Simulation summary

| Compound | Symmetry | Theory | Remark | Result |
|---|---|---|---|---|
| tetragonal bismuth(III) oxyiodide | P4/nmm | HSE06 | it relaxed far from the starting structure | unit-cell volume 175.9 Å³; number of formula units Z 2; volume per atom 29.31 Å³ |
| hexagonal Sc3Tl | P63/mmc | r2SCAN | - | cell volume V (Z = 2) 184.6 Å³ |
| orthorhombic Sc4Ag4AlIn3 | Imm2 | r2SCAN | - | volume of the unit cell 488.4 Å³; number of formula units Z 2 |
| Mo3Ag | Pm-3m | EAM (force field) | - | unit cell volume 70.12 Å³; number of atoms in the cell 4 |
| trigonal ScZrSnN | P-3m1 | HSE06 | - | cell volume V (8 atoms) 135.6 Å³ |
| orthorhombic ordered CdSe0.25Te0.75 | Cmmm | PBEsol | - | unit cell volume 413.2 Å³; number of atoms in the cell 16 |
| Ga4BiAs3 | P-43m | r²SCAN+rVV10 | - | unit cell volume (8 atoms) 196.6 Å³ |
| B2 NiAl | Pm-3m | r²SCAN+D3 | - | cell volume 23.10 Å³; number of formula units Z 1 |
| cubic AgMn4Se8 | F-43m | r2SCAN | - | cell volume (Z = 4) 1165 Å³ |
| orthorhombic Ca5VP4 | Pmc21 | r2SCAN | - | unit cell volume (Z = 8) 1843 Å³; volume per atom 23.04 Å³ |
| tetragonal CsMg4P3 | P4/mmm | r²SCAN+rVV10 | - | volume of the unit cell (Z = 1) 198.6 Å³ |
| orthorhombic gallium(II) oxide | Imm2 | r²SCAN+rVV10 | - | volume of the unit cell 120.9 Å³; number of formula units Z 4 |
| monoclinic Mg2Si2PSbAs2 | C2 | r²SCAN+rVV10 | - | cell volume V 384.4 Å³; number of atoms in the cell 16 |
| In4AlSb2As3 | R3m | PET-OMAD-S (machine-learned potential) | - | volume of the unit cell (hexagonal axes) 888.3 Å³; number of formula units Z 3 |
| TaW5Mo | Fmm2 | GAM | - | cell volume (28 atoms) 452.6 Å³ |
| tetragonal InGaF4 | P4/mbm | r²SCAN+rVV10 | - | volume of the conventional unit cell 172.3 Å³; number of formula units Z 2 |
| tetragonal LaZn3Si | I4mm | r2SCAN | - | conventional cell volume (10 atoms) 187.4 Å³ |
| Sc6Bi2Sb3Te | C2/m | r²SCAN+rVV10 | - | cell volume (Z = 2) 616.3 Å³ |
| VGa15Bi8P8 | C2 | r²SCAN+rVV10 | - | unit cell volume 1602 Å³; number of atoms in the cell 64 |
| WC-type zirconium monotelluride | - | optB86b-vdW | - | unit cell volume 47.78 Å³; number of atoms in the cell 2 |
| tetragonal FeNi2Pt | I4/mmm | r²SCAN+rVV10 | - | unit cell volume (Z = 2) 96.80 Å³ |
| tetragonal ZrNbN2 | P4/mmm | rMS-RPBEl | - | volume of the unit cell (Z = 1) 45.56 Å³ |
| cubic Ti3Te | Pm-3m | r2SCAN | - | volume of the conventional unit cell (Z = 1) 70.33 Å³ |
| trigonal BaMg2Sb2 | P-3m1 | r2SCAN | - | cell volume V 162.8 Å³; number of atoms in the cell 5 |
| trigonal Ca2VO3 | P-3m1 | HSE06 | - | cell volume V (6 atoms) 73.50 Å³ |
| orthorhombic Ti2SiO6 | C222 | PBEsol | - | unit cell volume 318.4 Å³; number of formula units Z 2; volume per atom 17.69 Å³ |
| orthorhombic Cu3Mg4Hg4Ga3Te14 | C222 | r2SCAN | - | unit-cell volume 1757 Å³; number of formula units Z 2 |
| orthorhombic lanthanum gallium oxide | Imma | PBE | - | unit-cell volume 244.0 Å³; number of formula units Z 4 |
| monoclinic GaAlS3 | Cc | HSE06+D3 | - | unit cell volume (20 atoms) 414.2 Å³ |
| rutile-type zirconium(IV) oxide | - | rigid-ion Morse (force field) | - | unit cell volume 76.76 Å³; number of formula units Z 2; volume per atom 12.79 Å³ |
| monoclinic CdRuO4 | P2/c | r2SCAN | - | volume of the conventional unit cell (Z = 2) 147.6 Å³ |
| orthorhombic Ac2ZrSeS4 | Pmc21 | r²SCAN+rVV10 | - | cell volume 394.6 Å³; number of atoms in the cell 16 |